Calculated properties

Task: estimate the r2SCAN meta-GGA result for bowieite (Rh₂S₃) (at 600 K).
Answer: lattice thermal conductivity along the a axis 8.3 W m⁻¹ K⁻¹, lattice thermal conductivity κl in the b direction 11 W m⁻¹ K⁻¹ and lattice thermal conductivity κl in the c direction 10 W m⁻¹ K⁻¹